Computed values

Zn6Au2CoTa3 (space group Cmmm, #65) | PBEsol (remark: not the ground state) | volume of the unit cell 355.3 Å³ | number of atoms in the cell 24
Pd3TeSe5 (space group R3, #146) | r2SCAN+D3(BJ) | volume of the unit cell (hexagonal axes) 553.8 Å³ | number of formula units Z 3
RhLaAs (space group I41md, #109) | r²SCAN | volume of the unit cell (12 atoms) 264.4 Å³
orthorhombic germanium selenide | rev-vdW-DF2 | volume of the unit cell 194.8 Å³ | number of formula units Z 4
NiZn3O4 (space group Pm-3m, #221) | PBE | volume of the unit cell 79.28 Å³ | number of formula units Z 1 | volume per atom 9.910 Å³
Pd3FeTi4 (space group P4/mmm, #123) | r²SCAN | volume of the unit cell (8 atoms) 117.8 Å³
Mn2Ga2Sn (space group C2/m) | r²SCAN | volume of the unit cell 178.8 Å³ | number of formula units Z 2
AgCsF3 perovskite (space group I4/mcm, #140) | PBE | volume of the unit cell 379.8 Å³ | number of atoms in the cell 20